First-principles data

Crystal & Symmetry & Method & Lowest eigenvalue of the piezoelectric strain tensor d$_{3jk}$ (field along polar axis 3) [pC/N] & Maximum thickness-shear electromechanical coupling coefficient k² [%] & max. clamped-film piezoelectric constant e31,f [C/m2] & Highest thin-film figure of merit for energy harvesting (e31,f²/ε) [GPa] \\
\hline
Zn$_3$SiO$_5$ & P2$_1$ & DFT (r2SCAN) & -5.9 & 11.3 & 0.85 & 10.9 \\